formula; symmetry; method; remark; conventional cell volume [Å³]; number of atoms in the cell; volume per atom [Å³]
WIrCoAl; P4mm, tetragonal; SevenNet-0 (machine-learned potential); doubtful: it relaxed to a cell whose proportions differ from the given one's by over 8%; 54.47; 4; 13.62